Simulation summary

| Compound | Space group | Case | Theory | Anisotropic Eliashberg T$_c$ (r2SCAN, with any spin-orbit correction) [K] |
|---|---|---|---|---|
| ScS | P63/mmc | spin-orbit: if heavy | anisotropic Eliashberg theory in r²SCAN | 0.1 |